r²SCAN+rVV10 predicts that MoPtMgO6 (P-1) has a density of 7.10 g/cm³, an energy above competing phases of 18 meV/atom and a cohesive energy of 5.34 eV/atom.

r2SCAN predicts that Ir3ZrCa2 (P63/mmc) has a plasma frequency of 3.70 eV, a rms Fermi velocity of 3.50 ×10⁵ m/s, a resistivity times mean free path of 14.4 ×10⁻¹⁶ Ω m², a lowest plasma frequency of 3.65 eV, a highest plasma frequency of 3.81 eV and a resistivity times mean free path along best axis of 14.2 ×10⁻¹⁶ Ω m².

r2SCAN gives Y2AuAs (Cmcm) a colour CIELAB (L*) of 68, a colour CIELAB (a*) of -4, a colour CIELAB (b*) of -2 and a colour CIELAB (C*) of 4.

r2SCAN gives Cr2MgSe4 (Fd-3m) an elastic constant (C11) of 96.4 GPa, an elastic constant (C12) of 59.2 GPa and an elastic constant (C44) of 39.2 GPa.

r2SCAN predicts that BaZnC2O6 (R-3) (remark: has imaginary modes) has a most imaginary phonon frequency of -46 cm-1, a highest phonon frequency of 1552 cm-1 and a highest longitudinal phonon frequency at gamma of 1552 cm-1.

r2SCAN predicts that TiTaSe (P4/nmm) has an energy of formation of -0.9 eV per atom.

WC predicts that L12 Pd3Ti (under biaxial strain of +1% in the (001) plane) has a lowest optical phonon at the zone centre (negative if imaginary) of 127.5 cm⁻¹.

r2SCAN predicts that PtZr2P (P21/m) has a wavelength (dip in reflectance) of 450 nm and a reflectance (dip in reflectance) of 42 %.